First-principles data

At the r²SCAN level, YSc$_3$S$_6$ (yttrium scandium sulfide) (P2$_1$/m, No. 11) (at 600 kelvin) shows a phonon thermal conductivity (κ$_{ph}$) of 1.8 W/m·K, a lattice thermal conductivity κ$_l$ in the absence of isotopic disorder of 1.8 W/m·K, a lattice thermal conductivity at a grain size of 100 nm of 1.6 W/m·K, a thermal diffusivity of the lattice of 0.89 mm²/s, a constant-volume volumetric heat capacity ρc_v of 1.98 MJ/(m³ K) and a specific-heat-weighted anharmonic phonon linewidth in percent of frequency of 3.7.
According to r2SCAN+U, FeEuCaSbO$_6$ (Pm, No. 6) has a 5d-projected electron count per Eu site in the occupied bands of 1.0, a europium 5d band centre (filled states only, Fermi level at zero) of -4.68 eV, a 4f-projected electron count per Eu site in the occupied bands of 6.5, a europium 4f band centre (filled states only, Fermi level at zero) of -0.67 eV, a 3d-projected electron count per Fe site in the occupied bands of 5.9 and an iron 3d band centre (filled states only, Fermi level at zero) of -5.67 eV.
According to r²SCAN, ordered Cd$_{0.25}$Hg$_{0.75}$Te (I-42m, No. 121) has a c$_{44}$ of 19.88 GPa, a ν$_H$ of 0.347, a longitudinal wave velocity of the polycrystalline aggregate of 2.850 km/s, a polycrystalline transverse sound velocity of 1.381 km/s and a Debye temperature Θ$_D$ from the average sound velocity of 140.6 K.
According to r²SCAN, NdCuW2O8 (P-1) (remark: 4f levels left out) has a calculated energy gap of 1.45 eV.
At the r²SCAN level, CuCdSe$_2$O$_6$ (P2$_1$/c, No. 14) shows a DOS effective mass m$_d$* of the conduction band of 18 m0, a 300 K effective density of conduction-band states N$_C$ of 1.9e+21 cm⁻³, a separation between the lowest conduction band and the next one of the same spin of 0.00 eV, a valence-band hole effective mass of 10 m0, a m$_h$* (DOS) of 5.6 m0 and a valence band effective density of states N$_v$ at 300 K of 3.4e+20 cm⁻³.
At the r²SCAN level, NiAuIn2 (Imm2) shows a DOS at the Fermi level (SOC included) of 0.43 per eV per atom.
According to r²SCAN, intermetallic SrGaSn$_2$ (C2/c, No. 15) has a R(450 nm) of 63 %, a R(550 nm) of 62 %, a R(633 nm) of 60 % and a R(650 nm) of 60 %.
According to r²SCAN, In$_2$ZnPt$_2$NiZr$_3$ (Amm2, No. 38) has a bulk modulus of 147 GPa.